A15 HgTi3(110) (Pm-3n) was studied in r2SCAN, where its surface energy γ equals 2.0 J/m^2.